Calculated properties

Mg₃Rh₂In [No. 65]; r²SCAN; bulk modulus: 94 GPa
SrCrO3 [P21/m]; r²SCAN+U; bulk modulus: 160 GPa; vs experiment: SrCrO3 (perovskite, Pm-3m): bulk modulus 178 GPa (298 K, high-pressure x-ray diffraction)
NbW₅B₃ [No. 46]; r²SCAN+rVV10; bulk modulus: 327 GPa
Ti6CON [P42nm]; r²SCAN; bulk modulus: 202 GPa
alpha-trimanganese tetroxide; LAK, under hydrostatic pressure; bulk modulus: 135 GPa; vs experiment: bulk modulus 137.4 GPa
MgZrRhIr [No. 216]; r²SCAN; bulk modulus: 178 GPa
FeGeO₃ (iron metagermanate) [No. 1]; r²SCAN+U; bulk modulus: 197 GPa; vs experiment: FeGeO3 (phase not stated): bulk modulus 90 GPa
YRu₂ [No. 227]; r²SCAN; bulk modulus: 176 GPa
Cu₄Ti₁₁S₂₄ [No. 148]; r²SCAN; bulk modulus: 57 GPa
Ba3V4O13 [C2/c]; r²SCAN+U; bulk modulus: 45 GPa
YAu₃Al₂ [No. 65]; r²SCAN; bulk modulus: 124 GPa
Fe₅Al₂ [No. 166]; MEAM (force field); bulk modulus: 144 GPa
Na₃BeH₅ [No. 140]; r²SCAN; bulk modulus: 28 GPa
Cs₃ScF₆ (tricesium hexafluoroscandate) [No. 87]; PET-MAD-S 1.6 (machine-learned potential); bulk modulus: 33 GPa
Mg₂Ag₅Al₃ [No. 12]; r²SCAN; bulk modulus: 84 GPa
Mg₃Rh₂Pt [No. 164]; r²SCAN; bulk modulus: 132 GPa
LaGaAl [No. 194]; HSE06; bulk modulus: 68 GPa
C₁₀H₁₆Cu₃N₁₀Zn [No. 2]; r²SCAN+rVV10; bulk modulus: 21 GPa
Hf₃IrAu₂Al₃ [No. 189]; r²SCAN; bulk modulus: 162 GPa
La₄Ni₁₅Br [No. 166]; r²SCAN; bulk modulus: 86 GPa
PtRhNi [P3m1]; SevenNet-0 (machine-learned potential); bulk modulus: 235 GPa
PtGe₂ (platinum digermanide) [No. 58]; PBEsol; bulk modulus: 132 GPa
WPt₈ [No. 139]; r²SCAN; bulk modulus: 281 GPa
Li₂CoO₂ [No. 164]; r²SCAN+U; bulk modulus: 125 GPa